compound; symmetry; theory; result
Li2MnCrO4; C2/c; r2SCAN+U shifted to the HSE06 gap; "long-wavelength index of refraction 2.05; electronic dielectric constant 4.21; 589 nm refractive index 2.11; static electronic birefringence 0.152; optical anisotropy Δn (589 nm) 0.169; reciprocal dispersive power 22"
perovskite KMgH3; -; r2SCAN shifted to the HSE06 gap; "long-wavelength index of refraction 1.77; electronic dielectric constant 3.14; 589 nm refractive index 1.81; reciprocal dispersive power 26; threshold energy for direct absorption of 1 per micrometer 5.86 eV; calculated absorption threshold measured from the band-gap energy 2.30 eV"
Na7Ga2P5; P21/m; r2SCAN shifted to the HSE06 gap; "long-wavelength index of refraction 2.73; electronic dielectric constant 7.46; 589 nm refractive index 3.21; static electronic birefringence 0.162; optical anisotropy Δn (589 nm) 0.223; threshold energy for direct absorption of 1 per micrometer 2.06 eV"
Rb2HgPdCl6; I4/mmm; r2SCAN+rVV10 shifted to the HSE06 gap; "long-wavelength index of refraction 2.17; electronic dielectric constant 4.72; 589 nm refractive index 2.91; static electronic birefringence 0.249; optical anisotropy Δn (589 nm) 1.259; threshold energy for direct absorption of 1 per micrometer 2.16 eV"
doubly ordered perovskite NaHoNiWO6; -; r2SCAN+U shifted to the HSE06 gap; "long-wavelength index of refraction 2.11; electronic dielectric constant 4.45; 589 nm refractive index 2.17; static electronic birefringence 0.051; optical anisotropy Δn (589 nm) 0.061; reciprocal dispersive power 25"
Sr2Bi4Ti5O18; P1; r2SCAN shifted to the HSE06 gap + spin-orbit coupling; "long-wavelength index of refraction 2.31; electronic dielectric constant 5.33; 589 nm refractive index 2.39; static electronic birefringence 0.053; optical anisotropy Δn (589 nm) 0.061; reciprocal dispersive power 22"
RaAg2GeS4; I-42m; r2SCAN shifted to the HSE06 gap; "long-wavelength index of refraction 2.38; electronic dielectric constant 5.68; 589 nm refractive index 2.53; static electronic birefringence 0.157; optical anisotropy Δn (589 nm) 0.189; threshold energy for direct absorption of 1 per micrometer 2.83 eV"
TaNb3V4O20; Pm; r2SCAN shifted to the HSE06 gap; "long-wavelength index of refraction 2.10; electronic dielectric constant 4.40; 589 nm refractive index 2.20; static electronic birefringence 0.024; optical anisotropy Δn (589 nm) 0.024; reciprocal dispersive power 14"
BaPa(PO4)2; C2/c; r2SCAN shifted to the HSE06 gap; "long-wavelength index of refraction 1.74; electronic dielectric constant 3.02; 589 nm refractive index 1.76; static electronic birefringence 0.027; optical anisotropy Δn (589 nm) 0.029; reciprocal dispersive power 62"
BaYBSe4; P21/m; r2SCAN+rVV10 shifted to the HSE06 gap; "long-wavelength index of refraction 2.51; electronic dielectric constant 6.28; 589 nm refractive index 2.66; static electronic birefringence 0.073; optical anisotropy Δn (589 nm) 0.091; threshold energy for direct absorption of 1 per micrometer 3.06 eV"
Fr2NaGaF6; R-3m; r2SCAN shifted to the HSE06 gap; "long-wavelength index of refraction 1.53; electronic dielectric constant 2.35; 589 nm refractive index 1.54; static electronic birefringence 0.000; optical anisotropy Δn (589 nm) 0.001; reciprocal dispersive power 87"
K2BiAuCl6; P1; r2SCAN shifted to the HSE06 gap + spin-orbit coupling; "long-wavelength index of refraction 1.88; electronic dielectric constant 3.54; 589 nm refractive index 1.95; static electronic birefringence 0.114; optical anisotropy Δn (589 nm) 0.128; reciprocal dispersive power 15"
RbAgMg2F6; P4/mmm; r2SCAN shifted to the HSE06 gap; "long-wavelength index of refraction 1.50; electronic dielectric constant 2.26; 589 nm refractive index 1.51; static electronic birefringence 0.001; optical anisotropy Δn (589 nm) 0.001; reciprocal dispersive power 87"
ordered RuSe0.5S1.5; P21; r2SCAN shifted to the HSE06 gap; "long-wavelength index of refraction 3.61; electronic dielectric constant 13.0; 589 nm refractive index 4.08; static electronic birefringence 0.039; optical anisotropy Δn (589 nm) 0.061; threshold energy for direct absorption of 1 per micrometer 2.39 eV"
ordered Hg0.5Cd0.5S; Pna21; r2SCAN+rVV10 shifted to the HSE06 gap; "long-wavelength index of refraction 2.54; electronic dielectric constant 6.44; 589 nm refractive index 2.66; static electronic birefringence 0.004; optical anisotropy Δn (589 nm) 0.036; threshold energy for direct absorption of 1 per micrometer 1.35 eV"
Mg5MnO6; C2/m; r2SCAN+U shifted to the HSE06 gap; "long-wavelength index of refraction 1.76; electronic dielectric constant 3.08; 589 nm refractive index 1.78; static electronic birefringence 0.001; optical anisotropy Δn (589 nm) 0.001; reciprocal dispersive power 54"